DFT results

gold(III) bromide (AuBr₃) [#2] by r2SCAN+D3(BJ)-ATM → unit-cell volume 249.8 Å³, number of formula units Z 2
Hg₃Sb₂P₄ [#215] by MACE-MPA-0 (machine-learned potential) → unit-cell volume (Z = 1) 239.4 Å³
barium strontium titanium oxide (Ba₂SrTi₃O₉) [#65] by rigid-ion Morse (force field) → unit-cell volume 377.2 Å³, number of atoms in the cell 30
Ca2B2O5 [P21/c] by r2SCAN meta-GGA → unit-cell volume (Z = 4) 426.6 Å³
PbAs₂O₆ [#162] by DFT-LDA → unit-cell volume (Z = 1) 111.8 Å³
delafossite AgCrO2 [R-3m] by rSCAN → unit-cell volume (hexagonal axes) 143.6 Å³, number of formula units Z 3
AuGaSn [F-43m] by DFT-LDA → unit-cell volume 254.7 Å³, number of atoms in the cell 12
SnPb₂CGe₂ [#119] by optB88-vdW → unit-cell volume (Z = 2) 326.9 Å³
half-Heusler titanium cobalt antimonide [#216] by r2SCAN meta-GGA → unit-cell volume (Z = 4) 200.5 Å³
Zn2SnO4 [P4122] by r2SCAN meta-GGA → unit-cell volume 325.1 Å³, number of atoms in the cell 28
YbCoH4 [Cmcm] by r2SCAN meta-GGA → unit-cell volume 196.3 Å³, number of atoms in the cell 24
scheelite-type potassium periodate by r2SCAN+D3 → unit-cell volume 401.8 Å³, number of atoms in the cell 24
Ca₂Rh₅B₂Bi [#127] by r2SCAN meta-GGA → unit-cell volume 302.4 Å³, number of formula units Z 2
lanthanum zinc nitride (LaZnN) [#131] by r2SCAN meta-GGA → unit-cell volume 109.5 Å³, number of formula units Z 2
intermetallic CoPt₇ [#225] by r2SCAN meta-GGA → unit-cell volume (Z = 4) 478.3 Å³
zinc germanide (ZnGe₂) [#225] by r2SCAN+rVV10 → unit-cell volume (12 atoms) 226.8 Å³